Calculated properties

formula	symmetry	case	method	remark	photodiode bandwidth [GHz]	quantum efficiency at 355 nm [%]	bandwidth-efficiency product [GHz]	saturation current density [A/cm²]
MoO3 (molybdenum trioxide)	P2_1	wavelength: 355, thickness: 2000, diameter: 50, bias: 3, gap: HSE06, bands: semilocal, shift: 0.29	a photodiode's simulation (drift-diffusion from r2SCAN and HSE06, with an input set by hand)	with an input set by hand	1.01	84	0.85	1294.6
HgBeS2	Pna21	wavelength: 355, thickness: 2000, diameter: 50, bias: 3, gap: HSE06, bands: semilocal	a photodiode's simulation (drift-diffusion, with HSE06's gap and AMSET on r2SCAN's bands)	-	4.42	100	4.42	299.7